When cubic ZrN(100) grown on rock-salt HoAs(100) is calculated with r2SCAN+rVV10, the work of separation is 1.19 J/m², the shortest distance across is 2.78 Å and the contact potential is -1.88 eV.